Calculated properties

Within r2SCAN+DMFT at 600 K with a fixed double counting, In2Ti2N (R-3m) is found to have a magnetic ions' share of the states at the poorer edge of the gap by DMFT, taken as 0 if there is no gap or a wide band sets it of 0.00 % and an electronic heat capacity coefficient by DMFT of 7.5 mJ/(mol K²).
Within r2SCAN meta-GGA, Zr5Sc7 (Cm) is found to have an energy above hull of 69 meV/atom, a cohesive energy of 4.66 eV/atom, a states at Fermi level of 1.16 per eV per atom, an unenhanced Sommerfeld coefficient of 32.9 mJ/(mol K²) and a density of 4.43 g/cm³.